| Crystal | Case | Theory | Remark | Result |
|---|---|---|---|---|
| Te impurity on the P site at the Au(001)/InP(001) interface | sheet concentration of 1.43×10¹⁴ atoms/cm² | HSE06 | the reference site may not be converged; a lone dopant may differ; an idealized interface; the same calculation in r2SCAN failed its lab check on Si and Ge | segregation energy from bulk InP -0.89 eV |
| tellurium substituted for arsenic at the interface of Al₀.₅Ga₀.₅As grown on GaAs(001) | sheet concentration of 1.56×10¹⁴ atoms/cm² | r2SCAN | - | segregation energy from bulk GaAs 0.01 eV; segregation energy from bulk Al₀.₅Ga₀.₅As 0.00 eV; partition energy in Al₀.₅Ga₀.₅As relative to GaAs 0.01 eV |
| NiAl(001)/GaAs(001) interface with Si substituted for Ga | sheet concentration of 1.56×10¹⁴ atoms/cm² | HSE06 | the reference site may not be converged; a lone dopant may differ; an idealized interface; the same calculation in r2SCAN failed its lab check on Si and Ge | segregation energy from bulk GaAs -0.86 eV |
| substitutional Ga on the Si site at the NiSi(100)/Si(111) interface | sheet concentration of 0.65×10¹⁴ atoms/cm² | r2SCAN | the contact is strongly strained; the reference site may not be converged; an idealized interface; this method failed its lab check | segregation energy relative to bulk silicon -0.90 eV; segregation energy from bulk NiSi -0.40 eV |
| chlorine interstitial defect at the interface of SiO₂ with silicon (111), graded model | sheet concentration of 0.65×10¹⁴ atoms/cm² | r2SCAN | another sort of site lies lower; an idealized interface; this method failed its lab check | segregation energy relative to bulk silicon -2.94 eV; electron potential energy step due to the dopant, SiO₂ side minus Si side -0.02 eV |
| Te_Si at the C49-TiSi₂(131)/Si(111) interface | sheet concentration of 1.3×10¹⁴ atoms/cm² | r2SCAN | the reference site may not be converged; an idealized interface; this method failed its lab check | segregation energy relative to bulk silicon -2.15 eV; difference in dopant formation energy, interface minus bulk C49-TiSi₂ -2.33 eV; impurity energy difference between bulk C49-TiSi₂ and bulk Si, E(C49-TiSi₂) − E(Si) 0.19 eV |
| B substituting for Si at the Ti(0001)/4H-SiC(0001) interface | sheet concentration of 3.05×10¹⁴ atoms/cm² | r2SCAN | the reference site may not be converged; a lone dopant may differ; an idealized interface; this method failed its lab check on Si and Ge | segregation energy referenced to the 4H-SiC interior (negative favours the interface) -2.04 eV |
| substitutional Te on the Si site at the NiSi(101)/Si(111) interface | sheet concentration of 1.95×10¹⁴ atoms/cm² | r2SCAN | an idealized interface; this method failed its lab check | segregation energy relative to bulk silicon -2.28 eV; segregation energy from bulk NiSi -2.29 eV; impurity energy in bulk NiSi relative to bulk silicon 0.01 eV; ΔΦBn (doped − undoped) -0.10 eV |